Calculated properties

Ir4ZrMg3 [P4/mmm, #123] was studied in LAK, where its unit cell volume equals 126.5 Å³ and its number of atoms in the cell equals 8. FeThI5Br [P1] was studied in r²SCAN+U, where its unit cell volume equals 339.7 Å³ and its number of atoms in the cell equals 8. Sn2NiCu2Ag3 [Pmm2, #25] was studied in PET-OMat-S (machine-learned potential), where its conventional cell volume equals 133.7 Å³, its number of atoms in the cell equals 8 and its volume per atom equals 16.72 Å³. Within r2SCAN, Cu8Nb [I4/mmm, #139] is found to have a unit cell volume of 222.5 Å³, a number of formula units Z of 2 and a volume per atom of 12.36 Å³. Within r2SCAN, TaSrO3 [Imma, #74] is found to have a conventional cell volume of 261.4 Å³ and a number of atoms in the cell of 20. Within SevenNet-l3i5 (machine-learned potential), ordered In0.5GaAl0.5O3 [Cm, #8] is found to have a conventional cell volume (20 atoms) of 229.2 Å³. Within r2SCAN, CrNaSi2O6 [C2/c, #15] is found to have a unit-cell volume of 420.0 Å³ and a number of atoms in the cell of 40. SbNS2F6 [C2/m, #12] was studied in r²SCAN+rVV10, where its unit cell volume (Z = 2) equals 320.2 Å³ and its volume per atom equals 16.01 Å³. InRbBr6 [P1, #1] was studied in LDA, where its volume of the conventional unit cell (8 atoms) equals 279.0 Å³. Within WC, In3Ni2Sr [P6/mmm, #191] is found to have a unit cell volume (6 atoms) of 123.7 Å³. K2Te [Fm-3m] was studied in revTPSS, where its unit-cell volume (12 atoms) equals 560.0 Å³. Within PBE, diamond cubic Si [Fd-3m, #227] is found to have a unit cell volume (8 atoms) of 163.7 Å³ and a volume per atom of 20.46 Å³. In3Al2P5 [Cm] was studied in PBEsol, where its cell volume (20 atoms) equals 464.6 Å³. Within HSE06, Al2MgSeS3 [Cm, #8] is found to have a volume of the unit cell of 317.9 Å³ and a number of atoms in the cell of 14. Within r2SCAN, V3GaO9 [C2/c, #15] is found to have a cell volume of 779.5 Å³, a number of atoms in the cell of 52 and a volume per atom of 14.99 Å³. Within r2SCAN, AgB5S8 [P-42m, #111] is found to have a unit cell volume of 213.2 Å³, a number of atoms in the cell of 14 and a volume per atom of 15.23 Å³. AgCu3O2 [R-3m, #166] was studied in MACE-MPA-0 (machine-learned potential), where its conventional cell volume (hexagonal axes, 18 atoms) equals 261.7 Å³. Pb2CdSTe2 [P-3m1] was studied in r2SCAN, where its cell volume V (6 atoms) equals 177.3 Å³. CuRh3 [I4/mmm, #139] was studied in PBEsol, where its unit cell volume equals 209.3 Å³ and its number of atoms in the cell equals 16. CaNdNi4P4 [P4/mmm] was studied in r2SCAN, where its unit cell volume (Z = 1) equals 144.3 Å³ and its volume per atom equals 14.43 Å³. Within HSE06, PbCa4Te5 [I4/mmm, #139] is found to have a cell volume of 659.7 Å³, a number of formula units Z of 2 and a volume per atom of 32.98 Å³. Pd2AgTe [Fm-3m] was studied in r²SCAN+rVV10, where its unit cell volume equals 277.8 Å³ and its number of atoms in the cell equals 16. ZrO2 [Pca21] was studied in PBEsol, where its unit-cell volume equals 134.6 Å³ and its number of atoms in the cell equals 12. Within PBEsol, Si2Ge [P43212, #96] is found to have a volume of the unit cell of 224.2 Å³ and a number of atoms in the cell of 12. GaAuO2 [P4mm, #99] was studied in vdW-DF-C09, where its cell volume equals 54.32 Å³ and its number of formula units Z equals 1. SnLiRbO2 [C2/m, #12] was studied in vdW-DF-cx, where its cell volume V (Z = 4) equals 380.0 Å³. Within r2SCAN, Ir5Ba2B4 [Fmmm, #69] is found to have a unit cell volume of 668.4 Å³ and a number of atoms in the cell of 44. Sn2Pd3Th3Ge [P63mc, #186] was studied in r2SCAN, where its conventional cell volume equals 424.3 Å³, its number of atoms in the cell equals 18 and its volume per atom equals 23.57 Å³. SnErGe [Cmcm, #63] was studied in PBEsol, where its unit cell volume equals 272.4 Å³ and its number of formula units Z equals 4. Within r²SCAN+rVV10, Mg3Lu [Pm-3m] is found to have a unit cell volume of 96.13 Å³ and a number of formula units Z of 1. Within r2SCAN, CuLi2KSe2 [P4/nmm, #129] is found to have a volume of the unit cell (Z = 2) of 242.9 Å³. Within r²SCAN+rVV10, Mn2IBr2F [Cm, #8] is found to have a unit cell volume (12 atoms) of 288.2 Å³ and a volume per atom of 24.02 Å³.